Simulation summary

| compound | space group | method | cell volume (8 atoms) [Å³] | volume per atom [Å³] |
|---|---|---|---|---|
| Rb4AuICl2 | P2/m | MACE-MPA-0 (machine-learned potential) | 334.1 | 41.77 |